First-principles data

Formula  Symmetry  Case  Functional  Remark  Result
CaAl2Si3O10  Cc  -  HSE06  -  theoretical band-gap energy 6.49 eV
trigonal RbKAg₂Te₂  P-3m1  -  HSE06  -  cell volume per atom 33.9 Å³/atom
orthorhombic Y₆Rh₂Bi  Immm  -  r2SCAN  -  net spin magnetic moment including spin–orbit interaction 0.38 μB per formula unit
Sr3GaP3  Cmce  at 300 K  r2SCAN+rVV10  -  size of cubic forces relative to harmonic forces in per cent for classical thermal motion 19; four-phonon share of heat-carrying phonon scattering in per cent 5; percent of lattice heat conduction due to interband phonon tunneling 9
rhombohedral Pt₃Sn₄  R-3m  -  PBEsol  -  N(E) within ~0.4 eV of E_F 0.333 states/eV per atom
orthorhombic CIN  Pmmn  -  r2SCAN+D3(BJ)  -  low-frequency dielectric constant 3.4
hexagonal Zr₄AuInC₂  P-6m2  -  r2SCAN  -  average interband dielectric loss factor ε″ over the 800–2500 nm band 30
trigonal silicon nitride (10-10) covered by cubic iridium (110)  -  -  r2SCAN+rVV10  this method failed a lab check: work of separation  work of separation 3.06 J m⁻²